{"compound": "orthorhombic Al₂AsPO₈", "space_group": "P222", "method": "SevenNet-l3i5+D3(BJ) (machine-learned potential)", "unit-cell volume (Z = 1) [Å³]": 176.3}
{"compound": "orthorhombic Sn₄Ni", "space_group": "Ccce", "method": "r2SCAN meta-GGA", "unit-cell volume [Å³]": 456.6, "number of atoms in the cell": 20}
{"compound": "rhombohedral Be₇B₂C₃", "space_group": "R3m", "method": "r2SCAN meta-GGA", "unit-cell volume (hexagonal axes, Z = 3) [Å³]": 242.6, "volume per atom [Å³]": 6.740}
{"compound": "CuIn2PSe2", "space_group": "I-4m2", "method": "r2SCAN meta-GGA", "unit-cell volume (12 atoms) [Å³]": 299.6, "volume per atom [Å³]": 24.97}
{"compound": "BaFeO3", "space_group": "P-3m1", "method": "r2SCAN+U", "unit-cell volume [Å³]": 141.3, "number of atoms in the cell": 10}
{"compound": "orthorhombic AgPd₃Ca₃", "space_group": "Cmcm", "method": "r2SCAN meta-GGA", "unit-cell volume [Å³]": 628.3, "number of formula units Z": 4, "volume per atom [Å³]": 22.44}
{"compound": "orthorhombic BeKP", "space_group": "Pnma", "method": "r2SCAN+rVV10", "unit-cell volume [Å³]": 266.8, "number of atoms in the cell": 12}
{"compound": "hexagonal InPdTh", "space_group": "P6̄2m", "method": "r2SCAN+rVV10", "unit-cell volume [Å³]": 207.0, "number of atoms in the cell": 9, "volume per atom [Å³]": 23.00}